First-principles data

[SevenNet-0 (machine-learned potential)] niobium monosulfide (P-6m2, No. 187): lowest optical phonon at the zone centre (negative if imaginary) = 210.0 cm⁻¹
[r²SCAN] ScHoS₃ (Pnma, No. 62): density = 4.82 g/cm³, energy above competing phases = 9 meV/atom
[HSE06] Mg2AsN3 (Cmc21): volume = 12 Å³/atom
[r²SCAN] Al₃PdHf₃Si₂ (P-62m, No. 189): formation energy = -0.7 eV/atom
[r2SCAN+rVV10] ZrGeF6 (P2/c): shear modulus = 19.7 GPa, Young's modulus = 51.4 GPa, Poisson ratio = 0.31, density = 4.43 g/cm³, hydrostatic bulk modulus = 32.3 GPa, universal anisotropy index = 10
[MS0] CuAgBaSb₂ (P4/nmm, No. 129): density of states within about 0.2 eV of the Fermi level = 0.353 states/eV per atom
[r²SCAN] amorphous Fe₇₄Al₁₃B₁₃ alloy (remark: a learned potential made the glass): density = 6.762 g/cm³, mean coordination = 12.2, mean bond length = 2.524 Å, formation energy = -0.00320 eV/atom
[evGW@r2SCAN] GaInSSe (R3m, No. 160), +1.6% isotropic strain within the (0001) plane: calculated smallest direct gap = 1.552 eV
[r2SCAN+U] Na₃CoC₂O₆Cl (Fd-3, No. 203): gap slope with pressure = 12.1 meV/GPa, calculated gap slope with log volume = -0.66 eV, calculated least direct gap slope with log volume = -0.77 eV, log moment slope with log volume = -0.01, hydrostatic bulk modulus = 55.1 GPa
[r2SCAN+rVV10 with HSE06 band edges] film of hexagonal GaN(11-20) on orthorhombic Na₃AgO₂(001): valence offset (film less substrate) = -0.39 eV, conduction offset (film less substrate) = 0.51 eV
[HISS] PbSrPBr (Pmm2, No. 25): onset of strong absorption (10 per μm) = 2.273 eV, reflectance at 589 nm = 25.20 %, refractive index at 589 nm = 3.011, extinction coefficient at 589 nm = 0.115, refractive index at 193 nm = 1.219, extinction coefficient at 193 nm = 1.244
[r2SCAN with HSE06 band edges] KC₃O₄N₃ (C2/m, No. 12), interstitial H, Δμ from equilibrium with the host's decomposition products: formation energy with Fermi level at valence band top (charge +1) = 0.08 eV, formation energy with Fermi level at valence band top (charge 0) = 0.65 eV, formation energy with Fermi level at valence band top (charge -1) = 2.86 eV
[r²SCAN] dinickel silicide (Cmcm, No. 63): states at the Fermi level per eV per atom of its element (Ni 3d) = 0.63, states at the Fermi level per eV per atom of its element (Si 3p) = 0.25
[r²SCAN] Cs₂GeP₄O₁₃ (P-1, No. 2): electron Frohlich coupling = 4.37, electron polaron binding = 191 meV, electron polaron mass = 2.3 m_e, mean longitudinal polar phonon = 41 meV
[r2SCAN's bands fitted to HSE06's (with spin-orbit coupling)] silver aluminum telluride (I-42d, No. 122), temperature: 600, bands: hse06, carriers: holes, doping: 19: band gap of the bands used, in HSE06 with spin-orbit coupling = 2.13 eV
[r2SCAN+rVV10] AgLaCaSe₃ (Cmcm, No. 63): elastic constant (C44) = 2.2 GPa, elastic constant (C55) = 23.7 GPa, elastic constant (C66) = 27.0 GPa